Simulation summary

When copper tin telluride (Cu2SnTe3) [Cc, No. 9] is calculated with PBEsol, the cell volume (24 atoms) is 670.4 Å³.

We ran LAK on In2NAs [P-4m2, No. 115] and found that its cell volume (Z = 1) is 89.17 Å³.

We ran optB86b-vdW on HfInSe [P4/nmm] and found that its cell volume (Z = 2) is 127.2 Å³.

We ran MACE-MPA-0+D3(BJ) (machine-learned potential) on Mg2SnSiO6 [R3, No. 146] and found that its cell volume (hexagonal axes) is 303.2 Å³ and its number of formula units Z is 3.

When SnSi3Ge4 [P3m1, No. 156] is calculated with PBEsol, the cell volume is 366.2 Å³ and the number of formula units Z is 2.

When calcium rhodium copper arsenide (Ca12RhCu11As12) [P-62m, No. 189] is calculated with HSE06, the cell volume is 727.9 Å³, the number of atoms in the cell is 36 and the volume per atom is 20.22 Å³.

When B19 TiPd is calculated with PET-OMat-S (machine-learned potential), the cell volume (4 atoms) is 62.79 Å³ and the volume per atom is 15.70 Å³.

When PdGeAs4 [P2_1/c, No. 14] is calculated with r2SCAN, the cell volume is 232.6 Å³ and the number of formula units Z is 2.

When lead cadmium telluride (PbCdTe2) [C2/m, No. 12] is calculated with r2SCAN, the cell volume (Z = 6) is 753.8 Å³.

When intermetallic LiCdAuSn [F-43m, No. 216] is calculated with PET-OMat-S (machine-learned potential), the cell volume is 318.7 Å³, the number of atoms in the cell is 16 and the volume per atom is 19.92 Å³.

We ran r2SCAN on cobalt(II) sulfide [P6_3mc, No. 186] and found that its cell volume is 71.68 Å³ and its number of atoms in the cell is 4.

When mercury vanadium iodide (HgV2I4) [Fd-3m, No. 227] is calculated with r2SCAN+U+rVV10, the cell volume is 2046 Å³ and the number of formula units Z is 8.

We ran r2SCAN on chalcopyrite In0.5Ga0.5P [I-42d, No. 122] and found that its cell volume is 365.3 Å³ and its number of atoms in the cell is 16.

When strontium tin arsenide (SrSn4As5) [I4/m, No. 87] is calculated with r2SCAN, the cell volume is 499.6 Å³, the number of formula units Z is 2 and the volume per atom is 24.98 Å³.

We ran PBEsol on intermetallic WCo2Al [Fm-3m, No. 225] and found that its cell volume (Z = 4) is 197.7 Å³.

We ran HSEsol on Hg2Ge2P3As [C2, No. 5] and found that its cell volume (16 atoms) is 357.1 Å³ and its volume per atom is 22.32 Å³.

When intermetallic TiNbGaAl [Pmmm, No. 47] is calculated with HSE06, the cell volume (4 atoms) is 63.94 Å³.

We ran r2SCAN on Heusler Ru2TiSn and found that its cell volume (16 atoms) is 244.5 Å³.

When intermetallic VPd2Au [P4/mmm, No. 123] is calculated with r2SCAN, the cell volume (4 atoms) is 60.43 Å³.

We ran PET-OMat-S (machine-learned potential) on Ga2PAs [Pmn21] and found that its cell volume is 178.2 Å³, its number of formula units Z is 2 and its volume per atom is 22.27 Å³.

We ran PET-OMat-S (machine-learned potential) on tantalum niobium platinum silicide (TaNb3Pt2Si4) [Cm, No. 8] and found that its cell volume (20 atoms) is 311.2 Å³.

When LiNdTi2O6 [Pmc21] is calculated with r2SCAN, the cell volume (20 atoms) is 225.0 Å³.

We ran PBEsol on lead niobium tin oxide (Pb3Nb2SnO9) [P-3m1, No. 164] and found that its cell volume is 200.6 Å³ and its number of atoms in the cell is 15.

We ran PBE on plutonium magnesium boride (Pu2MgB2) [P-3m1, No. 164] and found that its cell volume is 164.3 Å³ and its number of formula units Z is 2.